First-principles data

| Formula | Space group | Functional | Mean distance from As to its 4 nearest neighbours [Å] | Mean distance from Sb to its 4 nearest neighbours [Å] |
|---|---|---|---|---|
| Zn2GeSiSb2As2 | C2 | r²SCAN | 2.468 | 2.596 |